DFT results

With DFT (r2SCAN), we obtain for B1 C1 Th2 [Cmcm] a unit cell volume of 304.6 Å³, a number of atoms in the cell of 16 and a volume per atom of 19.04 Å³.